{"compound": "tetragonal Ga2Al4P3Sb3", "space_group": "No. 115", "system": "-3.6% biaxial strain parallel to (001), zero out-of-plane strain", "method": "HSE12s", "theoretical band gap [eV]": 0.83}
{"compound": "ScMgTiB6", "space_group": "P6/mmm", "method": "r²SCAN", "magnetic moment per atom [μ_B/atom]": 0.00}
{"compound": "2H-TaS2", "space_group": "No. 194", "system": "substitutional Sn on the S site (Sn_S), doped with 6.25% tin", "method": "LDA", "remark": "doubtful: the average over energy may be far from the value at the Fermi level itself, and can even change the other way", "density of states within about 0.4 eV of the Fermi energy [states/eV per atom]": 0.486}
{"compound": "monoclinic Ba3In2Ga2", "space_group": "No. 12", "method": "r²SCAN", "Fermi-level DOS projected onto Ba 5d orbitals (per eV per Ba atom)": 0.50, "Fermi-level DOS projected onto In 5s orbitals (per eV per In atom)": 0.025, "Fermi-level DOS projected onto In 5p orbitals (per eV per In atom)": 0.61, "Fermi-level DOS projected onto Ga 4s orbitals (per eV per Ga atom)": 0.010, "Fermi-level DOS projected onto Ga 4p orbitals (per eV per Ga atom)": 0.37}
{"compound": "tetragonal MgSc2Ni", "space_group": "No. 123", "method": "GGA-PBEsol", "lattice constant a [Å]": 3.195, "c [Å]": 7.457, "theoretical density [g/cm^3]": 3.772, "average nearest-neighbor distance [Å]": 2.822}
{"compound": "babingtonite (Ca2Fe2Si5O14(OH))", "method": "HSE", "theoretical E_g (direct) [eV]": 1.56}
{"compound": "LiSrP3O9", "space_group": "P-1", "method": "r²SCAN", "electron DOS effective mass [m₀]": 0.53, "N_C (300 K) [cm⁻³]": 9.8e+18, "energy separation to the next conduction band [eV]": 1.74, "m_h [m₀]": 12, "m_h* (DOS) [m₀]": 12, "valence band effective density of states N_v at 300 K [cm⁻³]": 1e+21}
{"compound": "rhombohedral In3Al2P3As2", "space_group": "No. 160", "system": "under an applied pressure of 6 GPa", "method": "HSE", "theoretical band gap [eV]": 1.47}
{"compound": "Ba2Sr2MnFeTaWO12", "space_group": "R3", "method": "a test of r²SCAN's magnetic order (no splitting calculated)", "remark": "not an altermagnet", "HSE06 mean altermagnetic band splitting [eV]": 0.000}
{"compound": "monoclinic LiBrO4·H2O(10-1) slab", "space_group": "No. 15", "system": "O-terminated, with BrO2H beneath, from the bulk band edges", "method": "r²SCAN", "valence band maximum below the vacuum level [eV]": 8.95}
{"compound": "monoclinic LuBiO4", "space_group": "No. 13", "method": "r²SCAN", "energy above hull (E_hull) [meV atom⁻¹]": 0.0, "cohesive energy per atom [eV atom⁻¹]": 5.18, "theoretical density [g/cm^3]": 9.82, "formation energy with SOC [eV atom⁻¹]": -2.104}
{"compound": "VAu2/CdZnTe2(001) stack", "method": "r²SCAN", "interfacial energy [J/m^2]": 0.65}
{"compound": "monoclinic NaCa2YCl8", "space_group": "No. 10", "method": "r²SCAN+rVV10", "energy above hull (E_hull) [meV atom⁻¹]": 17, "cohesive energy per atom [eV atom⁻¹]": 4.35, "theoretical density [g/cm^3]": 2.43}
{"compound": "monoclinic (H3O)Br·3H2O", "space_group": "No. 4", "method": "r²SCAN+rVV10", "energy above hull (E_hull) [meV atom⁻¹]": 0.0, "cohesive energy per atom [eV atom⁻¹]": 3.42, "theoretical density [g/cm^3]": 1.96}
{"compound": "tetragonal SrMnC", "space_group": "No. 129", "method": "r²SCAN+rVV10", "formation energy per atom [eV atom⁻¹]": -0.07}
{"compound": "orthorhombic CdAsP", "space_group": "No. 24", "method": "r²SCAN", "powder d_eff [pm/V]": 4.19, "maximum SHG coefficient d for parallel pump and harmonic polarizations [pm/V]": 5.72, "Miller's delta [pm/V]": 0.004}